Computed values

| crystal | system | method | remark | three-dimensional diffusion barrier [eV] |
|---|---|---|---|---|
| ZnSe | Li migration by the interstitial mechanism, zinc-blende, charge +1 | RPA+ on r2SCAN's orbitals | this method missed its lab check | 0.50 |